| Crystal | Symmetry | Case | experiment | Functional | Remark | Result |
|---|---|---|---|---|---|---|
| Zn₂SiO₄ | No. 122 | temperature: 300 | - | HSE06 | - | lattice thermal cond. κ_latt ∥ c (T = 300 K, HSE06, Boltzmann eq.) 12.85 W/(m·K) |
| CuRh₂O₆ | No. 136 | - | - | r2SCAN+U | - | net magnetic moment μ 0.00 μ_B/atom |
| Sc₄Fe₄Ge₇ | No. 139 | - | - | PBEsol+DMFT at 600 K with a fixed double counting | - | share of the density of states projected onto magnetic ions at the poorer gap edge in dynamical mean-field theory (0 if there is no gap or a wide band sets it) 0.00 %; mean persistent Fe moment (DMFT) 0.92 μ_B |
| PbZrO₃ | No. 8 | - | PbZrO3 (Pbam): electronic permittivity = 4.8, refractive index = 2.2 (at 589 nm, greatest principal value) | r²SCAN | - | ⟨ε∞⟩ 5.513; polarization-averaged long-wavelength refractive index 2.348 |
| Fe2ReAl | P4/mmm | - | - | PBEsol+DMFT at 600 K with a fixed double counting | - | share of the density of states projected onto magnetic ions at the poorer gap edge in dynamical mean-field theory (0 if there is no gap or a wide band sets it) 0.00 % |
| pyrochlore Sn₂Ta₂O₇ | - | - | - | r²SCAN | - | conduction-band effective mass 1.40 m_e |
| BaNbS4 | C2/c | - | - | r2SCAN+rVV10 | has imaginary modes; without LO-TO splitting | maximum zone-center phonon frequency (no LO-TO splitting) 513 1/cm |
| GaAlO2 | R-3m | at 300 K | - | r²SCAN | These force constants put the top of the spectrum at 736 cm⁻¹, where frozen waves give 822, so the fit is doubtful | median mean free path of heat carriers 39 nm; thermal-conductivity-weighted median phonon group velocity 4.8 km/s; τ_median of heat-conducting phonons 7.8 ps |
| PbBi₂Po₄ | No. 166 | - | - | r2SCAN+rVV10 | - | formation energy relative to the convex hull 0.0 meV/atom; cohesive energy per atom 2.78 eV atom⁻¹; density 9.50 g cm⁻³; SOC-corrected formation energy -0.119 eV atom⁻¹ |
| Rh₄CuZnGa₂ | No. 123 | - | - | r²SCAN | - | C11 348 GPa; C12 118 GPa; C13 170 GPa; C33 298 GPa; C44 115 GPa; C66 62.9 GPa |
| PdRhAg | No. 10 | - | - | BEEF-vdW | - | calculated bandgap 0.00 eV |
| Sc₆CN₂ | No. 12 | - | - | r²SCAN | - | interstitial electron count per f.u. 1.92 |
| Co₃PtSi₄ | No. 146 | - | - | vdW-DF3-opt2 | - | calculated bandgap 0.00 eV |
| Mg₃ZnO₄ | No. 221 | Al replacing Zn, at the defect's most favorable μ limit | - | r2SCAN with HSE06 band edges | - | charge-state +1 formation energy (EF at the VB maximum) -2.34 eV; charge-state 0 formation energy (EF at the VB maximum) 1.83 eV |
| Sn₂O(CO₃) | No. 19 | - | - | r2SCAN shifted to the HSE06 gap | - | long-wavelength refractive index 2.01; high-frequency dielectric constant ε∞ 4.03; refractive index at a wavelength of 589 nm 2.08; double refraction at long wavelengths 0.139; refractive-index anisotropy at 589 nm 0.161; Abbe no. 18 |
| baddeleyite (ZrO₂) | - | Si replacing Zr paired with Ti replacing Zr | - | r²SCAN | some electrons of Si_Zr–Ti_Zr(-2) may be the host's own | (-/2-) defect level above the top of the valence band 4.13 eV |